r2SCAN meta-GGA predicts that NiCuGa4 (I4/mcm, No. 140) has a Bader volume averaged over Ni sites of 12.9 Å3, a Bader volume averaged over Cu sites of 13.3 Å3 and a Bader volume averaged over Ga sites of 15.3 Å3. r2SCAN+rVV10 predicts that CsAg2AtCl2 (P21/m, No. 11) has a Bader volume averaged over Cs sites of 38.0 Å3, a Bader volume averaged over Ag sites of 20.6 Å3, a Bader volume averaged over At sites of 48.0 Å3 and a Bader volume averaged over Cl sites of 31.6 Å3. r2SCAN meta-GGA predicts that PdIn2 (I4/mcm) has a Bader volume averaged over Pd sites of 19.4 Å3 and a Bader volume averaged over In sites of 21.1 Å3. r2SCAN+rVV10 gives GaGeSb (R-3m, No. 166) a Bader volume averaged over Ga sites of 20.6 Å3, a Bader volume averaged over Ge sites of 24.9 Å3 and a Bader volume averaged over Sb sites of 34.2 Å3. r2SCAN meta-GGA gives YRhPdSn (F-43m, No. 216) a Bader volume averaged over Y sites of 13.6 Å3, a Bader volume averaged over Rh sites of 21.1 Å3, a Bader volume averaged over Pd sites of 19.9 Å3 and a Bader volume averaged over Sn sites of 20.0 Å3. r2SCAN+U predicts that ZnMn2(PO4)2·H2O (P21/c) has a Bader volume averaged over Zn sites of 10.4 Å3, a Bader volume averaged over Mn sites of 10.3 Å3, a Bader volume averaged over H sites of 1.7 Å3, a Bader volume averaged over P sites of 2.8 Å3 and a Bader volume averaged over O sites of 14.8 Å3. r2SCAN meta-GGA predicts that Y3RhPt8 (R3m) has a Bader volume averaged over Y sites of 14.3 Å3, a Bader volume averaged over Rh sites of 19.0 Å3 and a Bader volume averaged over Pt sites of 19.4 Å3. r2SCAN meta-GGA gives elpasolite K2NaScF6 a Bader volume averaged over K sites of 19.7 Å3, a Bader volume averaged over Na sites of 7.3 Å3, a Bader volume averaged over Sc sites of 7.9 Å3 and a Bader volume averaged over F sites of 15.9 Å3. r2SCAN meta-GGA predicts that MgPd6Au2 (C2/m, No. 12) has a Bader volume averaged over Mg sites of 5.4 Å3, a Bader volume averaged over Pd sites of 16.2 Å3 and a Bader volume averaged over Au sites of 18.9 Å3. r2SCAN+U gives CsU(PO4)2 (C2/m) a Bader volume averaged over Cs sites of 38.2 Å3, a Bader volume averaged over U sites of 15.6 Å3, a Bader volume averaged over P sites of 3.0 Å3 and a Bader volume averaged over O sites of 17.9 Å3. r2SCAN+U gives CdCoP4O12 (C2/c) a Bader volume averaged over Cd sites of 14.2 Å3, a Bader volume averaged over Co sites of 9.1 Å3, a Bader volume averaged over P sites of 2.9 Å3 and a Bader volume averaged over O sites of 15.7 Å3. r2SCAN meta-GGA gives LaCuZn (Pnma, No. 62) a Bader volume averaged over La sites of 23.3 Å3, a Bader volume averaged over Cu sites of 19.7 Å3 and a Bader volume averaged over Zn sites of 19.5 Å3. r2SCAN meta-GGA predicts that VPd6Bi (P4/mmm, No. 123) has a Bader volume averaged over V sites of 10.3 Å3, a Bader volume averaged over Pd sites of 16.4 Å3 and a Bader volume averaged over Bi sites of 18.7 Å3. r2SCAN meta-GGA gives Ba3BiIr2O9 (C2/c, No. 15) a Bader volume averaged over Ba sites of 23.1 Å3, a Bader volume averaged over Bi sites of 15.7 Å3, a Bader volume averaged over Ir sites of 11.4 Å3 and a Bader volume averaged over O sites of 13.1 Å3. r2SCAN+rVV10 gives RbLiPb2I6 (R3, No. 146) a Bader volume averaged over Rb sites of 29.3 Å3, a Bader volume averaged over Li sites of 4.5 Å3, a Bader volume averaged over Pb sites of 27.4 Å3 and a Bader volume averaged over I sites of 54.0 Å3. r2SCAN+rVV10 predicts that Tl3Y2BiS6 (C2/m, No. 12) has a Bader volume averaged over Tl sites of 29.5 Å3, a Bader volume averaged over Y sites of 14.6 Å3, a Bader volume averaged over Bi sites of 21.7 Å3 and a Bader volume averaged over S sites of 29.0 Å3.